Computed values

ZnPtSb (F-43m, #216) | r2SCAN | ΔE$_{hull}$ 55 meV/atom | cohesive energy per atom 3.70 eV/atom | total DOS at the Fermi energy 0.33 per eV per atom | bare linear specific-heat coefficient γ$_{b}$ 2.31 mJ/(mol K²) | mass per unit volume 10.69 g/cm3 | SOC-corrected formation energy -0.446 eV/atom
Ca3Rh2Zn9 (Immm) | r2SCAN | ΔE$_{hull}$ 25 meV/atom | cohesive energy per atom 2.54 eV/atom | total DOS at the Fermi energy 0.44 per eV per atom | bare linear specific-heat coefficient γ$_{b}$ 14.7 mJ/(mol K²) | mass per unit volume 6.10 g/cm3
ScZr2Zn (Immm) | r2SCAN | ΔE$_{hull}$ 79 meV/atom | cohesive energy per atom 4.35 eV/atom | total DOS at the Fermi energy 0.88 per eV per atom | bare linear specific-heat coefficient γ$_{b}$ 8.28 mJ/(mol K²) | mass per unit volume 5.72 g/cm3
Mg3PtIn (Pmmn) | r2SCAN | ΔE$_{hull}$ 50 meV/atom | cohesive energy per atom 3.12 eV/atom | total DOS at the Fermi energy 0.33 per eV per atom | bare linear specific-heat coefficient γ$_{b}$ 3.90 mJ/(mol K²) | mass per unit volume 6.23 g/cm3 | SOC-corrected formation energy -0.468 eV/atom
SnPtRu$_{2}$Sc$_{4}$ (R-3m, #166) | r2SCAN | ΔE$_{hull}$ 76 meV/atom | cohesive energy per atom 5.49 eV/atom | total DOS at the Fermi energy 0.38 per eV per atom | bare linear specific-heat coefficient γ$_{b}$ 7.28 mJ/(mol K²) | mass per unit volume 8.06 g/cm3 | SOC-corrected formation energy -0.782 eV/atom
AgPd$_{5}$Sc$_{2}$ (Pbam, #55) | r2SCAN | ΔE$_{hull}$ 0.0 meV/atom | cohesive energy per atom 4.75 eV/atom | total DOS at the Fermi energy 0.21 per eV per atom | bare linear specific-heat coefficient γ$_{b}$ 4.00 mJ/(mol K²) | mass per unit volume 9.50 g/cm3
Np6PuN12 (R-3) | r2SCAN | ΔE$_{hull}$ 20 meV/atom | cohesive energy per atom 5.96 eV/atom | total DOS at the Fermi energy 0.26 per eV per atom | bare linear specific-heat coefficient γ$_{b}$ 11.4 mJ/(mol K²) | mass per unit volume 11.67 g/cm3
SnInCdS$_{4}$ (Imma, #74) | r2SCAN | ΔE$_{hull}$ 74 meV/atom | cohesive energy per atom 3.27 eV/atom | total DOS at the Fermi energy 0.35 per eV per atom | bare linear specific-heat coefficient γ$_{b}$ 5.81 mJ/(mol K²) | mass per unit volume 4.70 g/cm3 | SOC-corrected formation energy -0.620 eV/atom
Pt$_{5}$MnSb (P4/mmm, #123) | r2SCAN | ΔE$_{hull}$ 0.0 meV/atom | cohesive energy per atom 5.34 eV/atom | total DOS at the Fermi energy 0.42 per eV per atom | bare linear specific-heat coefficient γ$_{b}$ 6.86 mJ/(mol K²) | mass per unit volume 16.21 g/cm3 | SOC-corrected formation energy -0.415 eV/atom
AgPdBa$_{2}$Sb$_{2}$ (P-6m2, #187) | r2SCAN+rVV10 | ΔE$_{hull}$ 6 meV/atom | cohesive energy per atom 3.91 eV/atom | total DOS at the Fermi energy 0.24 per eV per atom | bare linear specific-heat coefficient γ$_{b}$ 3.42 mJ/(mol K²) | mass per unit volume 6.65 g/cm3 | SOC-corrected formation energy -0.965 eV/atom
AgPd$_{2}$B (R3m, #160) | r2SCAN | ΔE$_{hull}$ 64 meV/atom | cohesive energy per atom 4.46 eV/atom | total DOS at the Fermi energy 0.22 per eV per atom | bare linear specific-heat coefficient γ$_{b}$ 2.08 mJ/(mol K²) | mass per unit volume 9.77 g/cm3
Ag$_{5}$Pt$_{2}$La$_{4}$ (P2/m, #10) | r2SCAN | ΔE$_{hull}$ 73 meV/atom | cohesive energy per atom 4.34 eV/atom | total DOS at the Fermi energy 0.64 per eV per atom | bare linear specific-heat coefficient γ$_{b}$ 16.5 mJ/(mol K²) | mass per unit volume 8.93 g/cm3 | SOC-corrected formation energy -0.559 eV/atom
Pd$_{5}$Mn$_{2}$As (Pbam, #55) | r2SCAN | ΔE$_{hull}$ 20 meV/atom | cohesive energy per atom 4.18 eV/atom | total DOS at the Fermi energy 0.40 per eV per atom | bare linear specific-heat coefficient γ$_{b}$ 7.60 mJ/(mol K²) | mass per unit volume 9.90 g/cm3
AuPd$_{3}$Ca (Imma, #74) | r2SCAN | ΔE$_{hull}$ 52 meV/atom | cohesive energy per atom 4.03 eV/atom | total DOS at the Fermi energy 0.44 per eV per atom | bare linear specific-heat coefficient γ$_{b}$ 5.15 mJ/(mol K²) | mass per unit volume 9.89 g/cm3 | SOC-corrected formation energy -0.463 eV/atom
RhMnSe$_{2}$ (Pmm2, #25) | r2SCAN+rVV10 | ΔE$_{hull}$ 244 meV/atom | cohesive energy per atom 4.11 eV/atom | total DOS at the Fermi energy 0.74 per eV per atom | bare linear specific-heat coefficient γ$_{b}$ 7.00 mJ/(mol K²) | mass per unit volume 6.38 g/cm3
In$_{12}$ScLa$_{3}$ (P4/mmm, #123) | r2SCAN | ΔE$_{hull}$ 11 meV/atom | cohesive energy per atom 3.33 eV/atom | total DOS at the Fermi energy 0.52 per eV per atom | bare linear specific-heat coefficient γ$_{b}$ 19.7 mJ/(mol K²) | mass per unit volume 7.33 g/cm3
Fe$_{6}$Ti$_{5}$Sc (Immm, #71) | r2SCAN | ΔE$_{hull}$ 55 meV/atom | cohesive energy per atom 4.78 eV/atom | total DOS at the Fermi energy 0.21 per eV per atom | bare linear specific-heat coefficient γ$_{b}$ 5.8 mJ/(mol K²) | mass per unit volume 6.59 g/cm3
BaAu4Al4 (I4/m) | r2SCAN | ΔE$_{hull}$ 0.0 meV/atom | cohesive energy per atom 3.98 eV/atom | total DOS at the Fermi energy 0.18 per eV per atom | bare linear specific-heat coefficient γ$_{b}$ 3.78 mJ/(mol K²) | mass per unit volume 9.03 g/cm3 | SOC-corrected formation energy -0.665 eV/atom
Zr2AlSn3 (Amm2) | r2SCAN | ΔE$_{hull}$ 21 meV/atom | cohesive energy per atom 4.58 eV/atom | total DOS at the Fermi energy 0.30 per eV per atom | bare linear specific-heat coefficient γ$_{b}$ 4.20 mJ/(mol K²) | mass per unit volume 7.18 g/cm3 | SOC-corrected formation energy -0.457 eV/atom
Ni$_{14}$La$_{3}$Ca (R3m, #160) | r2SCAN | ΔE$_{hull}$ 1 meV/atom | cohesive energy per atom 4.62 eV/atom | total DOS at the Fermi energy 0.71 per eV per atom | bare linear specific-heat coefficient γ$_{b}$ 30.2 mJ/(mol K²) | mass per unit volume 8.14 g/cm3
Au$_{2}$Ag$_{3}$Ba$_{3}$ (Cmcm, #63) | r2SCAN | ΔE$_{hull}$ 16 meV/atom | cohesive energy per atom 3.20 eV/atom | total DOS at the Fermi energy 0.45 per eV per atom | bare linear specific-heat coefficient γ$_{b}$ 8.48 mJ/(mol K²) | mass per unit volume 7.57 g/cm3 | SOC-corrected formation energy -0.504 eV/atom
BiCo$_{5}$Y$_{12}$ (Immm, #71) | r2SCAN | ΔE$_{hull}$ 0.0 meV/atom | cohesive energy per atom 4.40 eV/atom | total DOS at the Fermi energy 0.53 per eV per atom | bare linear specific-heat coefficient γ$_{b}$ 22.3 mJ/(mol K²) | mass per unit volume 5.76 g/cm3 | SOC-corrected formation energy -0.207 eV/atom
Y5Ag (C2/m) | r2SCAN | ΔE$_{hull}$ 61 meV/atom | cohesive energy per atom 3.96 eV/atom | total DOS at the Fermi energy 0.94 per eV per atom | bare linear specific-heat coefficient γ$_{b}$ 13.26 mJ/(mol K²) | mass per unit volume 5.03 g/cm3
RhRuMnHf (F-43m, #216) | r2SCAN | ΔE$_{hull}$ 49 meV/atom | cohesive energy per atom 5.96 eV/atom | total DOS at the Fermi energy 0.54 per eV per atom | bare linear specific-heat coefficient γ$_{b}$ 5.08 mJ/(mol K²) | mass per unit volume 11.71 g/cm3 | SOC-corrected formation energy -0.631 eV/atom
Al$_{4}$Au$_{3}$Sr$_{2}$Ge (P-4m2, #115) | r2SCAN | ΔE$_{hull}$ 37 meV/atom | cohesive energy per atom 3.84 eV/atom | total DOS at the Fermi energy 0.40 per eV per atom | bare linear specific-heat coefficient γ$_{b}$ 9.5 mJ/(mol K²) | mass per unit volume 7.42 g/cm3 | SOC-corrected formation energy -0.654 eV/atom
Sc$_{6}$As$_{2}$PS$_{3}$ (C2/m, #12) | r2SCAN | ΔE$_{hull}$ 9 meV/atom | cohesive energy per atom 5.42 eV/atom | total DOS at the Fermi energy 0.37 per eV per atom | bare linear specific-heat coefficient γ$_{b}$ 10.3 mJ/(mol K²) | mass per unit volume 4.01 g/cm3
Al$_{2}$ZrSi (Cmcm, #63) | r2SCAN | ΔE$_{hull}$ 70 meV/atom | cohesive energy per atom 4.83 eV/atom | total DOS at the Fermi energy 0.27 per eV per atom | bare linear specific-heat coefficient γ$_{b}$ 2.56 mJ/(mol K²) | mass per unit volume 4.32 g/cm3
CuTa2O6 (P42/mnm) | r2SCAN | ΔE$_{hull}$ 40 meV/atom | cohesive energy per atom 6.63 eV/atom | total DOS at the Fermi energy 0.11 per eV per atom | bare linear specific-heat coefficient γ$_{b}$ 2.34 mJ/(mol K²) | mass per unit volume 8.46 g/cm3 | SOC-corrected formation energy -2.532 eV/atom
Ga$_{3}$Ag$_{3}$Sr (R-3m, #166) | r2SCAN | ΔE$_{hull}$ 95 meV/atom | cohesive energy per atom 2.91 eV/atom | total DOS at the Fermi energy 0.24 per eV per atom | bare linear specific-heat coefficient γ$_{b}$ 4.06 mJ/(mol K²) | mass per unit volume 7.19 g/cm3
LaCa$_{2}$Ba (P4/mmm, #123) | r2SCAN | ΔE$_{hull}$ 65 meV/atom | cohesive energy per atom 2.47 eV/atom | total DOS at the Fermi energy 0.95 per eV per atom | bare linear specific-heat coefficient γ$_{b}$ 8.92 mJ/(mol K²) | mass per unit volume 3.16 g/cm3
Zn$_{3}$Gd$_{4}$Si$_{5}$ (Pmm2, #25) | r2SCAN | ΔE$_{hull}$ 0.0 meV/atom | cohesive energy per atom 4.35 eV/atom | total DOS at the Fermi energy 0.27 per eV per atom | bare linear specific-heat coefficient γ$_{b}$ 7.7 mJ/(mol K²) | mass per unit volume 6.80 g/cm3
Sc13In2 (P-1) | r2SCAN | ΔE$_{hull}$ 77 meV/atom | cohesive energy per atom 3.94 eV/atom | total DOS at the Fermi energy 0.96 per eV per atom | bare linear specific-heat coefficient γ$_{b}$ 33.9 mJ/(mol K²) | mass per unit volume 3.70 g/cm3